DFT results

Na2PbGeBr6 (R3) by r²SCAN+rVV10 shifted to the HSE06 gap => long-wavelength limit of the optical refractive index n_∞ 2.12, ion-clamped dielectric constant 4.51, refractive index n (λ = 589 nm) 2.26, birefringence Δn at long wavelengths 0.008, refractive-index anisotropy at 589 nm 0.009, V-number 10
CaBe2As2 (#164) by r²SCAN shifted to the HSE06 gap => long-wavelength limit of the optical refractive index n_∞ 2.97, ion-clamped dielectric constant 8.84, refractive index n (λ = 589 nm) 3.34, birefringence Δn at long wavelengths 0.128, refractive-index anisotropy at 589 nm 0.246, direct absorption onset at α = 1 μm⁻¹ 2.46 eV